orthorhombic Na2HPO3·5H2O [Pmn21] / r2SCAN (remark: signs depend on the cell's orientation) / SHG tensor component d31 0.21 pm/V / SHG tensor component d32 -0.08 pm/V / SHG tensor component d33 -0.02 pm/V
half-Heusler LiZnAs / r2SCAN (remark: signs depend on the cell's orientation) / SHG tensor component d14 -111 pm/V
La3SiO2N3 [Fmm2] / r2SCAN (remark: signs depend on the cell's orientation) / SHG tensor component d33 5.02 pm/V / SHG tensor component d32 -2.14 pm/V / SHG tensor component d31 -1.51 pm/V
trigonal MgCO3 [P321] / r2SCAN (remark: signs depend on the cell's orientation) / SHG tensor component d11 0.60 pm/V
tetragonal BaSrZrS4 [I4mm] / r2SCAN (remark: signs depend on the cell's orientation) / SHG tensor component d33 -5.85 pm/V / SHG tensor component d31 1.22 pm/V
Ag2ScGaSe4 [I-4] / r2SCAN (remark: signs depend on the cell's orientation) / SHG tensor component d14 49.3 pm/V / SHG tensor component d31 -8.74 pm/V
tetragonal K2SrP4O12 [I-4] / r2SCAN (remark: signs depend on the cell's orientation) / SHG tensor component d31 0.23 pm/V / SHG tensor component d14 -0.04 pm/V
orthorhombic ordered Mg0.25Zn0.75O [Pmn21] / r2SCAN (remark: signs depend on the cell's orientation) / SHG tensor component d33 10.4 pm/V / SHG tensor component d31 -3.50 pm/V / SHG tensor component d32 -3.47 pm/V